formula & space group & system & functional & result \\
\hline
rhombohedral SnAgTe2 & R-3m & - & r2SCAN+rVV10 & enthalpy of formation -0.2 eV per atom \\
cubic GaY3N & Pm-3m & uniaxially strained by +0.8% along [001] & hybrid DFT (HSE06) & average volume per atom 21 Å³ per atom \\
Li4SO3H4 & Pm & - & DFT (r2SCAN) & average volume per atom 10 Å³ per atom \\
hexagonal Au2LaBaSb2 & P63/mmc & - & r2SCAN+rVV10 & enthalpy of formation -1.1 eV per atom \\
rhombohedral HoCa2SbO6 & R3 & - & DFT (r2SCAN) & electron DOS effective mass 0.47 m0; NC (300 K) 8e+18 per cm³; gap to the next-higher conduction band 1.90 eV \\
monoclinic InZnCsTe3 & C2/c & - & hybrid DFT (HSE06) & calculated Eg^dir 2.22 eV \\
Na6BaHg2 & P4/mmm & - & DFT (r2SCAN) & CIELAB lightness L* 94; a* value 0.00; CIE 1976 b* coordinate 3; CIELAB chroma 3 \\
hexagonal Sn5Rh6B2 & P-62m & - & DFT (r2SCAN) & plasma energy ħω_p 3.5 eV; rms electron speed at EF 0.54 ×10⁶ m/s; N(EF) for both spins 0.25 per eV per atom; electron-phonon coupling parameter λep 0.20; electron-phonon coupling parameter for transport 0.21; median phonon energy weighted by α_tr²F(ω)/ω 16 meV \\
monoclinic In2Na2SiS6 & Cc & - & DFT (r2SCAN) & Fröhlich α (electrons) 1.53; polaronic binding energy of a conduction electron 47 meV; electron-polaron mass m_pol 0.53 m0; mean longitudinal optical phonon energy 30 meV \\
trigonal InAl5P2As4 & P3m1 & uniaxially strained by +1% along [1-100] & GW (G0W0 from PBE) & calculated bandgap energy 1.3 eV \\
monoclinic ScCa2SbO6 & P21/c & - & DFT (r2SCAN) & ω_max 753 cm^-1; highest zone-center longitudinal optical phonon frequency 752 cm^-1; DOS-weighted average phonon frequency ωav 351 cm^-1; first-moment Debye temperature 673 K; widest gap in the phonon density of states 84 cm^-1; ZPE 65.3 meV atom⁻¹ \\
BaVN2 & Cmce & at 600 K & DFT (r2SCAN) & 50% thermal conductivity accumulation frequency 73 cm^-1; 90% thermal conductivity accumulation frequency 369 cm^-1 \\
monoclinic MoCu2Br6 & C2/m & - & r2SCAN+rVV10 & energy barrier for interlayer sliding 1.62 meV/Å^2 \\
triclinic In3Hg2Li3SeS7 & P1 & - & hybrid DFT (HSE06) & bulk modulus B 43 GPa \\
monoclinic Ti3Sr2O8 & C2/m & Sc dopant on a Ti site & the study of a defect (r2SCAN, against HSE06's band edges, with one trapped carrier's self-interaction removed) & defect formation energy at mid-gap under the most favorable growth conditions 0.52 eV \\
cubic MgCa3O & Pm-3m & - & DFT (r2SCAN) & unscreened intraband plasma energy 3.87 eV; ħω of the lowest plasmon 1.35 eV; above-plasmon transparency window width 0.00 eV; fraction of incident sunlight absorbed by an opaque specimen 53 %; daylight transmission at 10 nm thickness 42 %; interband ε2 averaged over 800–2500 nm 3.5 \\